Calculated properties

crystal  symmetry  functional  result
orthorhombic LaScO$_3$  -  MACE-MPA-0 (machine-learned potential)  volume of the unit cell 270.7 Å³; number of formula units Z 4
Hf$_2$Mo$_2$SeTe$_7$  Pm, monoclinic  rev-vdW-DF2  volume of the unit cell 323.6 Å³; number of formula units Z 1; volume per atom 26.96 Å³
Hf$_4$Ta$_8$Sb$_3$As  Cm, monoclinic  DFT (r2SCAN)  volume of the unit cell 621.4 Å³; number of formula units Z 2
YMn3Ni2  P6/mmm  DFT (r2SCAN)  volume of the unit cell 93.78 Å³; number of atoms in the cell 6; volume per atom 15.63 Å³
Ba$_3$Sr$_4$O$_7$  R-3m, rhombohedral  hybrid DFT (HSE06)  volume of the unit cell (hexagonal axes, 42 atoms) 788.8 Å³; volume per atom 18.78 Å³
Tl$_2$TeSe$_4$  C2/m, monoclinic  r²SCAN+rVV10  volume of the unit cell 407.8 Å³; number of atoms in the cell 14
Fe$_2$PtNi$_5$  Pmmm, orthorhombic  DFT (PBE)  volume of the unit cell (8 atoms) 94.44 Å³
Sc(AsF$_6$)F$_2$  P2$_1$/c, monoclinic  r²SCAN+rVV10  volume of the unit cell (40 atoms) 585.2 Å³
Sr$_4$GeS$_5$  I4/m, tetragonal  DFT (PBEsol)  volume of the unit cell (Z = 2) 506.8 Å³
Li2PtSb  F-43m  DFT (r2SCAN)  volume of the unit cell (16 atoms) 251.1 Å³; volume per atom 15.69 Å³
LiBaInSb$_2$  I-4m2, tetragonal  DFT (r2SCAN)  volume of the unit cell (Z = 2) 303.1 Å³
MnP-type MoAs  Pnma  PET-OMat-S (machine-learned potential)  volume of the unit cell 131.8 Å³; number of atoms in the cell 8
Ta$_3$Nb$_2$Si$_3$C$_2$  Imm2, orthorhombic  optB88-vdW  volume of the unit cell (Z = 2) 296.0 Å³
HfNBr  Pmmn, orthorhombic  DFT (PBE)  volume of the unit cell (Z = 2) 145.6 Å³; volume per atom 24.27 Å³
Ti$_6$Cd$_2$Cu  Fmmm, orthorhombic  MACE-MPA-0 (machine-learned potential)  volume of the unit cell (36 atoms) 622.9 Å³
Sc$_3$Co$_2$Zn  P4/mmm, tetragonal  HISS  volume of the unit cell 104.5 Å³; number of atoms in the cell 6
Au  -  rVV10  volume of the unit cell (4 atoms) 74.62 Å³
YSb$_2$  P4/nmm, tetragonal  HSEsol  volume of the unit cell 159.1 Å³; number of atoms in the cell 6
Ac$_2$MgVO$_6$  R-3, rhombohedral  r²SCAN+U  volume of the unit cell (hexagonal axes) 373.8 Å³; number of formula units Z 3
zinc-blende SiGe  -  optB88-vdW  volume of the unit cell 177.7 Å³; number of formula units Z 4
V$_2$S$_3$  R-3c, rhombohedral  HISS  volume of the unit cell (hexagonal axes, 30 atoms) 446.4 Å³
ZrNiSi$_3$  Cmmm, orthorhombic  DFT (PBEsol)  volume of the unit cell 295.2 Å³; number of atoms in the cell 20
Ca$_8$Mn$_7$Si$_{17}$O$_{48}$  P1, triclinic  r²SCAN+U  volume of the unit cell 937.6 Å³; number of formula units Z 1
19H-SiC  P3m1  DFT (r2SCAN)  volume of the unit cell (38 atoms) 392.5 Å³